First-principles data

Within r²SCAN, Cs₅Zr₂Br₂F₁₁ [I4/mmm, tetragonal] is found to have a heat of formation of -3.36 eV atom⁻¹.